r²SCAN run on scheelite WCaO4 finished: effective hole mass mh* along the direction of largest mass = 18.61 m_0, VB1–VB2 splitting at the VBM = 0.00 eV, closest approach in energy of the next band to the lowest conduction band in the vicinity of the CBM = 0.16 eV, minimum splitting between the top two valence bands near the VBM = 0.00 eV, energy of the lowest opposite-spin conduction state above the conduction band minimum = 0.00 eV, abs(Ev↑ − Ev↓) = 0.00 eV
strained cells' stresses (r2SCAN+D4) run on ThH2I2 in P-3m1, #164, temperature: 300, carriers: holes, doping: 19 finished: longitudinal elastic stiffness given to AMSET = 60 GPa